DFT results

VSrTeO6 (space group P312) by r2SCAN -> formation energy -2.23 eV per atom
Ta3GaCd2Tl2O14 (space group C2/m) by r2SCAN+rVV10 -> formation energy -2.19 eV per atom